We ran r2SCAN on rhombohedral ordered In1.5Al0.5O3 (space group No. 148) and found that its unit cell volume (hexagonal axes, 60 atoms) is 709.8 Å³. We ran r2SCAN+U on MnFeO3 (space group C2/m) and found that its unit-cell volume is 226.0 Å³ and its number of formula units Z is 4. When tetragonal Pb2ZnO3 (space group No. 99) is calculated with LDA, the unit cell volume is 194.8 Å³ and the number of formula units Z is 2. When orthorhombic cobalt chromate (space group No. 63) is calculated with r2SCAN, the cell volume is 280.2 Å³ and the number of atoms in the cell is 24. We ran PBEsol on tetragonal Pb2CGe (space group No. 115) and found that its conventional cell volume (Z = 1) is 98.71 Å³. We ran PET-MAD-S 1.6 (machine-learned potential) on tetragonal Cu3Al3SiSe8 (space group No. 81) and found that its unit-cell volume is 335.4 Å³ and its number of atoms in the cell is 15. When Rb5Bi4 (space group C2/m) is calculated with r2SCAN+rVV10, the volume of the unit cell is 826.9 Å³, the number of formula units Z is 2 and the volume per atom is 45.94 Å³. We ran vdW-DF3-opt2 on orthorhombic GaB4P4Sb (space group No. 44) and found that its conventional cell volume is 289.1 Å³ and its number of formula units Z is 2. We ran r2SCAN on SrCa2Si3O9 (space group P-1) and found that its volume of the unit cell is 383.7 Å³ and its number of atoms in the cell is 30. We ran HSE06 on tetragonal Sr4Ag4TeS3Br4 (space group No. 107) and found that its unit cell volume (32 atoms) is 834.8 Å³. We ran r2SCAN on Mg2AgZn (space group Pmmm) and found that its unit cell volume (4 atoms) is 70.72 Å³ and its volume per atom is 17.68 Å³. When rhombohedral Y2Ni15Cu2 (space group No. 166) is calculated with r2SCAN, the cell volume (hexagonal axes) is 703.4 Å³ and the number of formula units Z is 3.